First-principles data

Crystal & Symmetry & Functional & Result \\
\hline
MoAl$_5$ & R-3c, #167 & EAM (force field) & cell volume V (hexagonal axes) 613.5 Å³; number of atoms in the cell 36; volume per atom 17.04 Å³ \\
V3CAs & Cmcm & PBE & volume of the conventional unit cell 243.0 Å³; number of atoms in the cell 20; volume per atom 12.15 Å³ \\